Computed values

PdNi2As [Cmcm]
functional: DFT-r2SCAN
real part of the dielectric constant at a wavelength of 633 nm: -3.9
optical dielectric constant (imaginary part, 633 nm): 16

Zn3AuMg [P21/m]
functional: DFT-r2SCAN
real part of the dielectric constant at a wavelength of 633 nm: -24
optical dielectric constant (imaginary part, 633 nm): 26

Al5Ag3 [C2/m]
functional: DFT-r2SCAN
real part of the dielectric constant at a wavelength of 633 nm: -23
optical dielectric constant (imaginary part, 633 nm): 21

Zn3Rh2Hf3 [P-62m]
functional: DFT-r2SCAN
real part of the dielectric constant at a wavelength of 633 nm: -6.3
optical dielectric constant (imaginary part, 633 nm): 16

CaZn11Ge [C2/m]
functional: DFT-r2SCAN
real part of the dielectric constant at a wavelength of 633 nm: -24
optical dielectric constant (imaginary part, 633 nm): 34

RhSn4 [Ccce]
functional: DFT-r2SCAN
real part of the dielectric constant at a wavelength of 633 nm: 0.83
optical dielectric constant (imaginary part, 633 nm): 34

Sn5Zn2La5 [C2/m]
functional: DFT-r2SCAN
real part of the dielectric constant at a wavelength of 633 nm: 2.5
optical dielectric constant (imaginary part, 633 nm): 18

ScPtRa2O6 [Fm-3m]
functional: DFT-r2SCAN
real part of the dielectric constant at a wavelength of 633 nm: 3.9
optical dielectric constant (imaginary part, 633 nm): 0.60

AlTaTi2C2 [P63/mmc]
functional: DFT-r2SCAN
real part of the dielectric constant at a wavelength of 633 nm: 1.6
optical dielectric constant (imaginary part, 633 nm): 19

LaAg7Zn5 [Imm2]
functional: DFT-r2SCAN
real part of the dielectric constant at a wavelength of 633 nm: -17
optical dielectric constant (imaginary part, 633 nm): 13

InCu2Pt5Ca2 [P4/mbm]
functional: DFT-r2SCAN
real part of the dielectric constant at a wavelength of 633 nm: -4.2
optical dielectric constant (imaginary part, 633 nm): 19

ScZnSn [P63/mmc]
functional: DFT-r2SCAN
real part of the dielectric constant at a wavelength of 633 nm: 2.9
optical dielectric constant (imaginary part, 633 nm): 24

SnGaZr4 [P4/mcc]
functional: DFT-r2SCAN
real part of the dielectric constant at a wavelength of 633 nm: 3.8
optical dielectric constant (imaginary part, 633 nm): 17

ZnSr2Si [Amm2]
functional: DFT-r2SCAN
real part of the dielectric constant at a wavelength of 633 nm: 0.84
optical dielectric constant (imaginary part, 633 nm): 11

AuSrBa [I4mm]
functional: r2SCAN+rVV10
real part of the dielectric constant at a wavelength of 633 nm: -8.3
optical dielectric constant (imaginary part, 633 nm): 9.8

AlPd2ScSr [I-4m2]
functional: DFT-r2SCAN
real part of the dielectric constant at a wavelength of 633 nm: -4.9
optical dielectric constant (imaginary part, 633 nm): 15